Calculated properties

Calculations on CdCN2 [R-3m] with B3LYP yield a total moment μ_tot of 0.00 μB per formula unit.